Simulation summary

r2SCAN + spin-orbit coupling gives electrons in CdZnTe2 [P-4m2] a peak thermoelectric power factor per relaxation time at 300 K of 1.2 ×10¹⁰ W/(m K² s), a peak thermoelectric power factor per relaxation time at 600 K of 3.5 ×10¹⁰ W/(m K² s) and a peak thermoelectric power factor per relaxation time at 900 K of 11 ×10¹⁰ W/(m K² s).
HSE06 + spin-orbit coupling predicts that p-type carriers in monoclinic TiK2S3 [C2/c] has a peak thermoelectric power factor per relaxation time at 300 K of 15 ×10¹⁰ W/(m K² s), a peak thermoelectric power factor per relaxation time at 600 K of 31 ×10¹⁰ W/(m K² s) and a peak thermoelectric power factor per relaxation time at 900 K of 44 ×10¹⁰ W/(m K² s).
r2SCAN + spin-orbit coupling predicts that p-type carriers in triclinic PbC4NH5S2 [P-1] has a peak thermoelectric power factor per relaxation time at 300 K of 15 ×10¹⁰ W/(m K² s), a peak thermoelectric power factor per relaxation time at 600 K of 29 ×10¹⁰ W/(m K² s) and a peak thermoelectric power factor per relaxation time at 900 K of 37 ×10¹⁰ W/(m K² s).
HSE06 + spin-orbit coupling predicts that p-type carriers in monoclinic MoHgO4 [C2/c] has a peak thermoelectric power factor per relaxation time at 300 K of 12 ×10¹⁰ W/(m K² s), a peak thermoelectric power factor per relaxation time at 600 K of 32 ×10¹⁰ W/(m K² s) and a peak thermoelectric power factor per relaxation time at 900 K of 45 ×10¹⁰ W/(m K² s).